Simulation summary

* CuYSb2 (space group P4/nmm), neutral copper vacancy, in the copper-rich limit: DFT-r2SCAN formation energy 0.18 eV
* Al4Ta (space group I4/m): DFT-r2SCAN permittivity at 633 nm (ε1) 19, permittivity at 633 nm (ε2) 31
* zinc-blende gallium bismide: r²SCAN+rVV10 theoretical band gap with spin-orbit coupling 0.00 eV
* HfZrTiNi3PdAs4 (space group Pm): r²SCAN + SOC (remark: The undoped crystal's own electrons and holes change the coefficient by 10 μV/K or more up to 10²⁰ per cm³ at 300 K, up to 10²¹ at 600 K and up to 10²¹ at 900 K, and the second set's often at heavier doping and lower temperature too. Those values, of which some even have their sign reversed, hang on the overlap, and on giving electrons and holes the same relaxation time. r2SCAN can close a real gap. HSE06 gives these bands no gap) undoped conductivity over relaxation time (third, 300 K) 6.9 ×10¹⁸ per Ω m s, undoped conductivity over relaxation time (third, 600 K) 10 ×10¹⁸ per Ω m s, undoped conductivity over relaxation time (third, 900 K) 13 ×10¹⁸ per Ω m s
* AlAg8 (space group I4/mmm), -3% equibiaxial strain in (110): DFT-PBEsol lowest optical phonon at the zone centre (negative if imaginary) 88.03 cm⁻¹
* GaZnSbTe (space group Pmc21): DFT-HSE06 theoretical band gap 0.73 eV
* NbSc5 (space group Cmmm): DFT-r2SCAN (remark: metallic, and in good metals electrons carry most of the heat) bulk over shear modulus 2.33, longitudinal sound speed 5.18 km/s, transverse sound speed 2.71 km/s, mean sound speed 3.03 km/s, Debye temperature 316 K, minimum lattice thermal conductivity 0.72 W/(m K)
* Al3GaIn4P8 (space group I-4m2): HISS+SOC theoretical band gap 2.47 eV